1. W₂SeSTe₂ (P1, No. 1): PET-OMAD-S+D3(BJ) (machine-learned potential) conventional cell volume 249.1 Å³, number of formula units Z 2
2. BaMg₅Cu₂ (Immm, No. 71): r²SCAN conventional cell volume (16 atoms) 381.0 Å³, volume per atom 23.81 Å³